VPtS₂Se₂ (space group Pm), using the TaPtS₂Se₂ cell parameters; vdW-DF-cx; average DOS within approximately ±0.2 eV of the Fermi level 0.401 states/eV per atom; spin polarization around the Fermi energy 72.65 %; largest single-site spin moment (m_max) 1.083 μ_B
In₂GaPBi₂ (space group I4̄m2), applied [001]–[110] shear of +2.4%; PBEsol; average DOS within approximately ±0.2 eV of the Fermi level 0.090 states/eV per atom; ΔE vs. the undeformed cell 1.345 meV atom⁻¹; σ_shear 0.576 GPa